DFT results

Calculations on amorphous Ta₂O₅-Al₂O₃ (molar ratio 75:25) with r2SCAN+rVV10 (remark: a learned potential made the glass) yield a phonon heat capacity Cv(500 K) in the harmonic approximation of 0.394 kJ/(kg K) and a phonon heat capacity Cv(600 K) in the harmonic approximation of 0.410 kJ/(kg K).
Calculations on RbK₂PdF₆ in P2₁/c, No. 14 with r2SCAN yield a mean Bader basin volume V_Bader of Rb of 25.8 Å³, a mean Bader basin volume V_Bader of K of 20.3 Å³, a mean Bader basin volume V_Bader of Pd of 12.4 Å³ and a mean Bader basin volume V_Bader of F of 16.8 Å³.
With r2SCAN, we obtain for Nd₃CuSnS₇ in P6₃, No. 173 (remark: signs depend on the cell's orientation) an electronic contribution to the electro-optic coefficient r33 of 0.39 pm/V, an electronic contribution to the electro-optic coefficient r13 of 0.16 pm/V, an electronic contribution to the electro-optic coefficient r51 of 0.16 pm/V and an electronic contribution to the electro-optic coefficient r41 of 0.00 pm/V.
With r2SCAN, we obtain for Sc3NpS6 in P21/m a formation energy relative to the convex hull of 15 meV/atom, a cohesive energy Ec of 5.60 eV/atom, a calculated density of 4.53 g cm⁻³ and a formation energy with SOC of -2.163 eV/atom.
With r2SCAN-L, we obtain for Ta₅Al in Cmmm, No. 65 an electronic DOS in a window of about ±0.2 eV centered on the Fermi energy of 0.979 states/eV per atom.
With DD-r2SCANH, we obtain for ordered Mg₀.₅Zn₀.₅S in P4̄m2, No. 115 (+0.75% equibiaxial strain in (001)) a theoretical electronic band gap of 4.49 eV.
Calculations on SrCu9Si4 in I4/mcm with r2SCAN yield an unscreened Drude plasma energy of 3.26 eV, a lowest bare plasma energy over all polarisations of 2.62 eV, a lowest plasmon energy of 16.49 eV, a percentage of solar radiation absorbed by an opaque slab of 41 %, a luminous transmittance T_lum for a 10 nm thin film of 17 % and a spectral width of the hyperbolic regime of 0.00 eV.
With PET-MAD-S 1.6 (machine-learned potential), we obtain for YRh₂NiB in P4/mmm, No. 123 (uniaxially strained by +2% along [100]) (remark: without LO-TO splitting) a highest-frequency Γ mode without LO–TO splitting of 541 cm^-1.
Calculations on PuC₁₀O₂N₂H₁₀Cl₄ in P1̄, No. 2 with r2SCAN+rVV10 yield an E_VBM − E_VBM(opposite spin) of 0.40 eV and a fully spin-polarised energy range at the bottom of the conduction band of 0.28 eV.
Calculations on Hf₄Nb₂Al₃C₃ in C2/c, No. 15 with r2SCAN yield a D(EF) of 0.32 per eV per atom.
With r2SCAN, we obtain for LaYPd₄Al₂ in P6̄m2, No. 187 a phonon contribution to the basal-plane electrical resistivity at 300 K of 14.28 μΩ cm, a phonon contribution to the c-axis resistivity at 300 K of 35.06 μΩ cm, an e-ph coupling constant of 0.334 and an electron MFP at 300 K of 8.265 nm.
With r2SCAN, we obtain for BaAl₄O₇ in Pnma, No. 62 (remark: without LO-TO splitting) a highest-frequency Γ mode without LO–TO splitting of 974 cm^-1.